Calculations on W$_2$Ti$_2$C$_3$ (space group Imm2) with r²SCAN yield a unit cell volume (14 atoms) of 158.7 Å³ and a volume per atom of 11.33 Å³.